DFT results

the hafnium niobium chromium nitride Hf$_2$Nb$_3$CrN$_6$ [No. 156] was studied in r2SCAN (remark: doubtful), where its unit cell volume equals 128.9 Å³, its number of atoms in the cell equals 12 and its volume per atom equals 10.74 Å³. NaNb6Ge6Sb6 [Amm2] was studied in r2SCAN+rVV10, where its conventional cell volume equals 760.0 Å³ and its number of formula units Z equals 2. the copper zinc chloride CuZn$_2$Cl$_6$ [No. 15] was studied in r2SCAN+U+rVV10, where its cell volume V (36 atoms) equals 843.8 Å³. Within SevenNet-0 (machine-learned potential), rutile GeO2 [P42/mnm] is found to have a unit cell volume (6 atoms) of 58.49 Å³.